First-principles data

Task: estimate the r2SCAN meta-GGA result for NaAgIn2O4 [P63/mmc].
Answer: magnetic moment 0.00 μB/formula unit

Task: estimate the HSE06+D3 result for Cs₂MgGeTe₂Se₂ [P-42₁m].
Answer: total spin moment 0.00 μB/formula unit

Q: What does DFT-LDA give for TaMnRuAl [F-43m] (remark: other calculations of this phase find no net moment)?
A: The total spin moment is 0.81 μB/formula unit.

Q: What does rVV10 give for Ti2VSe6 [C2/m] (remark: other calculations of this phase find no net moment)?
A: The total magnetic moment is 1.20 μB per formula unit.

Q: What does HSE06 hybrid DFT give for LiSm3SiSe4S3 [P63] (remark: 4f moments left out)?
A: The net magnetic moment is 0.00 μB/formula unit.

Task: estimate the DFT-LDA result for VSn4S10 [C2/m] (remark: another spin order may be lower).
Answer: total spin moment per formula unit 1.00 μB

Q: What does DFT (PBE) give for D88 Zr₅Si₃?
A: The total spin moment is 0.00 μB per formula unit.

Task: estimate the r2SCAN meta-GGA result for NdReOsB₂ [F222] (remark: 4f moments left out).
Answer: total magnetic moment 0.00 μB per formula unit